{"formula": "tetragonal CaCu2AlS4", "sg": "I-42m, tetragonal", "case": "neutral missing Al atom, 32-atom simulation cell, with respect to the elemental phases", "xc": "DFT-PBEsol", "defect formation energy [eV]": 4.69}
{"formula": "KTl2BS3", "sg": "P21/m", "xc": "r2SCAN+rVV10", "energy above hull [meV/atom]": 5, "cohesive energy [eV/atom]": 3.78, "density [g/cm³]": 5.33, "formation energy with spin-orbit coupling [eV/atom]": -0.717}
{"formula": "rhombohedral Cd2Zn5O7", "sg": "R3m, rhombohedral", "xc": "DFT-PBEsol", "energy of formation [eV/atom]": -1.30}
{"formula": "monoclinic Ti2Cu", "sg": "P2_1/m, monoclinic", "xc": "DFT-r2SCAN", "lowest optical phonon at the zone centre (negative if imaginary) [cm⁻¹]": 72.09}
{"formula": "crystalline W3MoC4 deposited on amorphous ZrO2, with 2 interfacial O atoms per nm²", "xc": "DFT-r2SCAN", "remark": "a learned potential made the glass; this method failed its lab check", "effective work function [eV]": 4.680}
{"formula": "tetragonal ZrPt12Sn3", "sg": "P4/mmm, tetragonal", "xc": "DFT-r2SCAN", "remark": "metallic, and in good metals electrons carry most of the heat", "bulk over shear modulus": 3.15, "longitudinal sound speed [km/s]": 4.24, "transverse sound speed [km/s]": 2.00, "mean sound speed [km/s]": 2.25, "Debye temperature [K]": 265, "minimum lattice thermal conductivity [W/(m K)]": 0.71}
{"formula": "monoclinic CuMgGe2O6", "sg": "C2/c, monoclinic", "xc": "DFT-r2SCAN", "energy above hull [meV/atom]": 34, "cohesive energy [eV/atom]": 4.88, "density [g/cm³]": 4.96}
{"formula": "Sn3Sb2Te3", "sg": "R3m", "xc": "DFT-HSE06", "remark": "without spin-orbit coupling", "calculated band gap [eV]": 0.20}
{"formula": "orthorhombic Ti4CuC2", "sg": "Cmcm, orthorhombic", "xc": "DFT-r2SCAN", "wavelength (dip in reflectance) [nm]": 570, "reflectance (dip in reflectance) [%]": 41}
{"formula": "MgO(100) [Fm-3m] on a Te(10-10) [P3_121] substrate", "xc": "r2SCAN+rVV10", "work of separation [J/m²]": 0.350, "shortest distance across [Å]": 3.00, "interface dipole [eV]": -0.168}
{"formula": "tetragonal Hf2CrPd", "sg": "P4/mmm, tetragonal", "xc": "DFT-r2SCAN", "calculated band gap with spin-orbit coupling [eV]": 0.00}
{"formula": "BP", "sg": "P-6m2", "xc": "rVV10", "lowest optical phonon at the zone centre (negative if imaginary) [cm⁻¹]": 36.57}
{"formula": "orthorhombic Ni3VSe2S2", "sg": "Cmm2, orthorhombic", "xc": "DFT-r2SCAN", "mean Bader charge (Ni) [e]": 0.43, "mean Bader charge (V) [e]": 1.35, "mean Bader charge (Se) [e]": -0.57, "mean Bader charge (S) [e]": -0.75}
{"formula": "orthorhombic ordered Sn0.4Ge0.3Si0.3", "sg": "Imm2, orthorhombic", "case": "ε_biax = -4.5% in the (001) plane", "xc": "PET-OMat-S (machine-learned potential)", "energy relative to the unstrained cell [meV/atom]": 31.05, "mean in-plane stress, positive in tension [GPa]": -4.151}
{"formula": "cubic CuSc5S8", "sg": "F-43m, cubic", "xc": "DFT-HSE06", "calculated band gap [eV]": 2.10}
{"formula": "orthorhombic LuWO4", "sg": "Cmmm, orthorhombic", "xc": "DFT-r2SCAN", "elastic Debye temperature [K]": 431.1}